First-principles data

Calculations on Ca<sub>3</sub>SrO<sub>4</sub> (space group Pm-3m) (at 300 K) with DFT (r2SCAN) yield a frequency below which heat is carried in 100 nm grains (50%) of 112 cm-1 and a frequency below which heat is carried in 100 nm grains (90%) of 270 cm-1.

With HSE06+SOC, we obtain for Ga4Sb3As (space group I-42m) a undoped Seebeck coefficient (600 K) of -325 μV/K and a undoped Seebeck coefficient (900 K) of -226 μV/K.

With DFT (r2SCAN), we obtain for Ti<sub>5</sub>HfC<sub>5</sub> (space group C2/m) an electrons per atom (filled shells, Hf 5d) of 3.0, an electrons per atom (filled shells, Ti 3d) of 2.7, a band centre from the Fermi level (filled shells, Ti 3d) of -2.66 eV, an electrons per atom (filled shells, C 2p) of 3.4 and a band centre from the Fermi level (filled shells, C 2p) of -3.17 eV.

With r²SCAN with HSE06's opening, we obtain for a-SiO<sub>2</sub>/largely crystalline HfO<sub>2</sub> with a dipole layer of mixed oxide, 75% Pm plus 25% Eu (remark: a learned potential made the glass; 4f levels left out) a calculated slab gap of 5.013 eV.

Calculations on GaNi<sub>4</sub>Ca<sub>2</sub>As<sub>3</sub> (space group P-4m2) with DFT (r2SCAN) yield an absorption of a small sphere in water (400 to 700 nm) of 29 μm²/μm³ and an absorption of a small sphere in water (700 to 1350 nm) of 7.2 μm²/μm³.

With DFT (r2SCAN), we obtain for VCoKS<sub>3</sub> (space group P2<sub>1</sub>/m) a field gradient Vzz (K) of -1.93 ×10²¹ V/m², a field gradient's asymmetry (K) of 0.45, a quadrupole coupling size (K) of 2.82 MHz, a highest NQR line (K) of 1.46 MHz, a field gradient Vzz (Co) of -1.99 ×10²¹ V/m² and a field gradient's asymmetry (Co) of 0.97.

With r²SCAN+SOC, we obtain for holes in the valence band of orthorhombic WSnO<sub>4</sub> (remark: The undoped crystal's own electrons and holes change the coefficient by 10 μV/K or more up to 10¹⁸ per cm³ at 900 K, and the second set's often at heavier doping and lower temperature too. Those values hang on the gap, and on giving electrons and holes the same relaxation time. r2SCAN usually makes a gap too narrow. HSE06 gives these bands a gap of 2.05 eV) a highest power factor over relaxation time (300 K) of 16 ×10¹⁰ W/(m K² s), a highest power factor over relaxation time (600 K) of 32 ×10¹⁰ W/(m K² s) and a highest power factor over relaxation time (900 K) of 39 ×10¹⁰ W/(m K² s).

With DFT (r2SCAN), we obtain for MAB phase AlMn<sub>2</sub>B<sub>2</sub>(101) surface (space group Cmmm) a work function of 4.8 eV.

Calculations on Ni<sub>3</sub>Zr<sub>2</sub>Sc (space group P4/mmm) with DFT (r2SCAN) yield a plasma frequency of 5.23 eV, a rms Fermi velocity of 4.35 ×10⁵ m/s, a resistivity times mean free path of 8.25 ×10⁻¹⁶ Ω m², a lowest plasma frequency of 4.26 eV, a highest plasma frequency of 5.65 eV and a resistivity times mean free path along best axis of 7.17 ×10⁻¹⁶ Ω m².

With r²SCAN with HSE06's shift, we obtain for Se<sub>62</sub>Te<sub>31</sub>Ge<sub>7</sub> glass (remark: a learned potential made the glass) a refractive index at 1550 nm of 3.392.

With DFT (r2SCAN), we obtain for CoMg<sub>15</sub> (space group P-6m2) a volume of 22 Å³/atom.

With DFT (r2SCAN), we obtain for Pt<sub>3</sub>CrLa<sub>2</sub>As<sub>4</sub> (space group P-4m2) a nearest neighbours (Pt–As) of 2.51 Å, a nearest neighbours (Cr–As) of 2.59 Å and a nearest neighbours (La–As) of 3.31 Å.

Calculations on HoPt4 (space group Cmmm) with DFT (r2SCAN) yield a volume of 17 Å³/atom.

Calculations on AuCa<sub>2</sub>GeSi<sub>2</sub> (space group Fmmm) with DFT (r2SCAN) yield a unscreened plasma energy of free electrons of 2.07 eV, a least unscreened plasma energy over polarisations of 1.68 eV, a lowest plasmon of 13.49 eV, a sunlight absorbed by an opaque piece of 56 %, a daylight through a 10 nm film of 22 % and a width of hyperbolic range of 0.00 eV.

Calculations on BaLa4Al5 (space group P4/mmm) with DFT (r2SCAN) yield an absorption of a small sphere in water (400 to 700 nm) of 15 μm²/μm³ and an absorption of a small sphere in water (700 to 1350 nm) of 3.6 μm²/μm³.

Calculations on C7H5F2NO (space group P21) with r²SCAN+rVV10 shifted to the HSE06 gap yield a refractive index at 589 nm (at 32° from c) of 1.55, a refractive index at 589 nm (at 40° from a) of 1.85 and a refractive index at 589 nm (along b) of 1.89.

Calculations on the CuNbO<sub>3</sub>(110) (C2/m)/SnO<sub>2</sub>(110) (P4<sub>2</sub>/mnm) interface with r²SCAN+rVV10 yield a work of separation of 1.77 J/m² and a shortest distance across of 2.07 Å.

Calculations on Al<sub>2</sub>Pt<sub>2</sub>CaMg (space group P-3m1) with MACE-MPA-0 (machine-learned potential) yield a shear modulus (Hill average) of 33.39 GPa, a Young's modulus (Hill average) of 85.68 GPa, an elastic constant C11 of 156.5 GPa, an elastic constant C12 of 76.92 GPa, an elastic constant C13 of 35.54 GPa and an elastic constant C33 of 64.34 GPa.

Calculations on YScN2 (space group R-3m) with hybrid DFT (HSE06) yield a calculated least direct gap of 1.71 eV and a calculated band gap with spin-orbit coupling of 0.94 eV.

With DFT-PBEsol, we obtain for VTiGe(001) surface (space group P4/nmm) (7.0 Å film) a surface energy of 2.1 J/m2.

Calculations on SnInY<sub>4</sub>C<sub>2</sub> (space group P-6m2) with DFT (r2SCAN) yield an interband ε2 (0.5 eV) of 9.8, an interband ε2 (0.75 eV) of 11, an interband ε2 (1 eV) of 18, an interband ε2 (1.25 eV) of 18, an interband ε2 (1.5 eV) of 20 and an interband ε2 (2 eV) of 11.

With DFT (r2SCAN), we obtain for Zr<sub>3</sub>C<sub>2</sub>Bi (space group P6<sub>3</sub>/mmc) a volume of 17 Å³/atom.

With DFT (r2SCAN), we obtain for Y<sub>2</sub>TeSe (space group R3m) a lattice constant a of 4.109 Å, a lattice constant c of 21.81 Å, a density of 6.004 g/cm³, a mean distance to the nearest neighbour of 2.913 Å, a shortest distance from Y to its first shell of neighbours of 2.824 Å and a longest distance from Y to its first shell of neighbours of 3.149 Å.

With DFT (r2SCAN), we obtain for ZnRu<sub>2</sub>Nb<sub>2</sub> (space group Cmcm) a volume of 15 Å³/atom.

Calculations on Pd<sub>2</sub>AsTe (space group P2<sub>1</sub>/c) with DFT (r2SCAN) yield a net moment of 0.0 μB/atom.

Calculations on the LaS(100) (Fm-3m)/TiB(001) (Pnma) interface with r²SCAN+rVV10 yield a work of separation of 2.00 J/m², a shortest distance across of 2.42 Å and a contact potential of -1.80 eV.

With DFT (r2SCAN), we obtain for Ga<sub>2</sub>Ru<sub>2</sub>Sc (space group P4/mbm) (remark: elastically unstable) an elastic constant (C11) of 197 GPa, an elastic constant (C12) of 230 GPa, an elastic constant (C13) of 98.1 GPa, an elastic constant (C33) of 336 GPa, an elastic constant (C44) of 89.7 GPa and an elastic constant (C66) of 42.7 GPa.

With r²SCAN+rVV10, we obtain for TmBaLiTe<sub>3</sub> (space group Cmcm) a hole mass (along c) of 0.27 m_e, a hole mass (along a) of 0.80 m_e and a hole mass (along b) of 1.1 m_e.

With DFT (r2SCAN), we obtain for Co<sub>3</sub>FeSi<sub>4</sub> (space group R3) a shear modulus of 137 GPa, a Young's modulus of 341 GPa, a Poisson ratio of 0.24, a density of 6.71 g/cm³, a hydrostatic bulk modulus of 222 GPa and a universal anisotropy index of 0.02.

Calculations on cubic inverse perovskite SnBa<sub>3</sub>N with r²SCAN+rVV10 yield an energy of formation of -0.7 eV/atom.

Calculations on F vacancy in RbZnBe3F9 (space group P-6c2) (site 12l at 0.08 0.42 0.12, in the growth that favours it most) with r²SCAN with HSE06 band edges yield a formation energy with Fermi level at valence band top (charge +1) of -3.68 eV, a formation energy with Fermi level at valence band top (charge 0) of 2.64 eV and a formation energy with Fermi level at valence band top (charge -1) of 9.12 eV.

With r²SCAN+D3(BJ), we obtain for C<sub>6</sub>H<sub>2</sub>Cl<sub>2</sub>N<sub>2</sub>O (space group P2<sub>1</sub>2<sub>1</sub>2<sub>1</sub>) a volume of 13 Å³/atom.